Simulation summary

PtTe in R-3m by r2SCAN+rVV10 -> reflectance (450 nm) 55 %, reflectance (550 nm) 64 %, reflectance (633 nm) 60 %, reflectance (650 nm) 59 %
Ba2Au7Sn in P-4m2 by r2SCAN -> reflectance (450 nm) 45 %, reflectance (550 nm) 58 %, reflectance (633 nm) 59 %, reflectance (650 nm) 60 %
Sc2Rh2Zn in Immm by r2SCAN -> reflectance (450 nm) 48 %, reflectance (550 nm) 48 %, reflectance (633 nm) 49 %, reflectance (650 nm) 49 %
BaZrSb2 in R-3m by r2SCAN+rVV10 -> reflectance (450 nm) 39 %, reflectance (550 nm) 31 %, reflectance (633 nm) 36 %, reflectance (650 nm) 38 %
CaYSb in I4/mmm by r2SCAN+rVV10 -> reflectance (450 nm) 40 %, reflectance (550 nm) 32 %, reflectance (633 nm) 28 %, reflectance (650 nm) 28 %
BaIr2SnSb in P21/m by r2SCAN -> reflectance (450 nm) 42 %, reflectance (550 nm) 53 %, reflectance (633 nm) 56 %, reflectance (650 nm) 56 %
Gd2PdSi3 in P6/mmm by r2SCAN -> reflectance (450 nm) 46 %, reflectance (550 nm) 49 %, reflectance (633 nm) 49 %, reflectance (650 nm) 48 %
Zn2Ga6Sn in C2/m by r2SCAN -> reflectance (450 nm) 83 %, reflectance (550 nm) 82 %, reflectance (633 nm) 83 %, reflectance (650 nm) 83 %
Ti3MoGa4 in Pmn21 by r2SCAN -> reflectance (450 nm) 49 %, reflectance (550 nm) 51 %, reflectance (633 nm) 52 %, reflectance (650 nm) 52 %
Ca3Zn2Sn3 in Cmcm by r2SCAN -> reflectance (450 nm) 59 %, reflectance (550 nm) 56 %, reflectance (633 nm) 55 %, reflectance (650 nm) 55 %
MoPd6Cu in P4/mmm by r2SCAN -> reflectance (450 nm) 69 %, reflectance (550 nm) 72 %, reflectance (633 nm) 72 %, reflectance (650 nm) 72 %
Sr2NiGe3 in Pmm2 by r2SCAN -> reflectance (450 nm) 44 %, reflectance (550 nm) 41 %, reflectance (633 nm) 46 %, reflectance (650 nm) 45 %
TaNb2Sn in P4/mmm by r2SCAN -> reflectance (450 nm) 55 %, reflectance (550 nm) 54 %, reflectance (633 nm) 55 %, reflectance (650 nm) 55 %
Y4Pd3Ge in Pmm2 by r2SCAN -> reflectance (450 nm) 44 %, reflectance (550 nm) 50 %, reflectance (633 nm) 53 %, reflectance (650 nm) 54 %
Sr2RuTaO6 in Fm-3m by r2SCAN -> reflectance (450 nm) 29 %, reflectance (550 nm) 18 %, reflectance (633 nm) 15 %, reflectance (650 nm) 15 %
Sr2Pd3AsP2 in Immm by r2SCAN -> reflectance (450 nm) 37 %, reflectance (550 nm) 35 %, reflectance (633 nm) 41 %, reflectance (650 nm) 41 %
La8CuZn2 in C2/m by r2SCAN -> reflectance (450 nm) 66 %, reflectance (550 nm) 69 %, reflectance (633 nm) 69 %, reflectance (650 nm) 69 %
La5Sn2OSe in P4/mmm by r2SCAN+rVV10 -> reflectance (450 nm) 36 %, reflectance (550 nm) 39 %, reflectance (633 nm) 43 %, reflectance (650 nm) 43 %
Ir2ZrIn in I4/mmm by r2SCAN -> reflectance (450 nm) 53 %, reflectance (550 nm) 49 %, reflectance (633 nm) 50 %, reflectance (650 nm) 52 %
Sc6RuPd5 in Cmmm by r2SCAN -> reflectance (450 nm) 34 %, reflectance (550 nm) 40 %, reflectance (633 nm) 49 %, reflectance (650 nm) 51 %
LiCa2Al in Fm-3m by r2SCAN -> reflectance (450 nm) 52 %, reflectance (550 nm) 40 %, reflectance (633 nm) 39 %, reflectance (650 nm) 40 %
Rh2Pt3Cu in P4/mmm by r2SCAN -> reflectance (450 nm) 71 %, reflectance (550 nm) 75 %, reflectance (633 nm) 77 %, reflectance (650 nm) 77 %
Ca2AgGa2 in C2/m by r2SCAN -> reflectance (450 nm) 55 %, reflectance (550 nm) 57 %, reflectance (633 nm) 61 %, reflectance (650 nm) 62 %
HfTa3Ni2 in Fmm2 by r2SCAN -> reflectance (450 nm) 53 %, reflectance (550 nm) 60 %, reflectance (633 nm) 61 %, reflectance (650 nm) 61 %